First-principles data

compound & symmetry & functional & result \\
\hline
PtRuO4 & #65 & HISS & unit-cell volume 124.1 Å³; number of atoms in the cell 12 \\
C13H13N5S & #2 & r²SCAN+rVV10 & unit-cell volume (64 atoms) 638.7 Å³ \\
CuPF4 & #166 & PBE & unit-cell volume (hexagonal axes) 232.8 Å³; number of formula units Z 3 \\
TiHfS2Se2 & #6 & HSE06+D3 & unit-cell volume 269.5 Å³; number of atoms in the cell 12 \\